Simulation summary

Zn2SbBr (I-42d) by r2SCAN+rVV10 => E_f -0.33 eV per atom
BaPd2Si (R-3m) by r2SCAN => E_f -0.71 eV per atom
Al2MgSiN4 (I-42m) by HSE06 => E_f -1.34 eV per atom
Ta2O2N (C2221) by r2SCAN => E_f -2.15 eV per atom
LiBa3Ta2O11B2F (Amm2) by r2SCAN => E_f -3.14 eV per atom
Zn2BeP6 (Pna21) by r2SCAN => E_f -0.33 eV per atom
RbU(BO3)2 (R-3) by r2SCAN+U => E_f -2.93 eV per atom
AgZn3Al2 (Pmc21) by r2SCAN => E_f 0.04 eV per atom